We ran r2SCAN + spin-orbit coupling on Ir6CoCr (P4/mmm) and found that its spin magnetization is 0.19 T. Experimentally, GaMnGe (P4/nmm) has a saturation magnetisation of 0.417 T (293 K). We ran r2SCAN + spin-orbit coupling on GaMnGe (I4/mmm) and found that its spin magnetization is 0.75 T. We ran r2SCAN + spin-orbit coupling on CoTaTi2 (P4/mmm) and found that its spin magnetization is 0.15 T. When MnFe2NiN (P4/mmm) is calculated with r2SCAN + spin-orbit coupling, the spin magnetization is 2.04 T. We ran r2SCAN + spin-orbit coupling on Mn2CoSe4 (C2/m) and found that its spin magnetization is 0.79 T. We ran r2SCAN + spin-orbit coupling on Co3Ti2Ge2 (R3m) and found that its spin magnetization is 0.13 T. When Co3Si (I4/mcm) is calculated with r2SCAN + spin-orbit coupling, the spin magnetization is 0.26 T. We ran r2SCAN + spin-orbit coupling on NiCr (P4/mmm) and found that its spin magnetization is 0.10 T. We ran r2SCAN + spin-orbit coupling on MnCs2Se3 (Cmcm) and found that its spin magnetization is 0.18 T. We ran r2SCAN + spin-orbit coupling on Ni5Mn (Cmmm) and found that its spin magnetization is 1.24 T. We ran r2SCAN + spin-orbit coupling on Ni9CrZr2 (P4/mmm) and found that its spin magnetization is 0.20 T. When Sn3FeV12 (Pmmm) is calculated with r2SCAN + spin-orbit coupling, the spin magnetization is 0.08 T. We ran r2SCAN + spin-orbit coupling on Mn3Hf2Si (P63/mmc) and found that its spin magnetization is 0.19 T.